Computed values

[HSE06, on r²SCAN's cells] Ca2NBr [R-3m]: HSE06 gap's slope with pressure = -24.8 meV per GPa, slope of the HSE06 band gap with the logarithm of the volume = 1.51 eV
[HSE06, on r²SCAN+rVV10's cells] Cs2OsO4Br2 [R3m]: HSE06 gap's slope with pressure = 86.9 meV per GPa
[HSE06, on r²SCAN+rVV10's cells] Ag2Te4IBr [C2, monoclinic]: HSE06 gap's slope with pressure = -291.7 meV per GPa
[HSE06, on r²SCAN+rVV10's cells] CsYMgTe3 [Cmcm]: HSE06 gap's slope with pressure = -116.3 meV per GPa, slope of the HSE06 band gap with the logarithm of the volume = 2.34 eV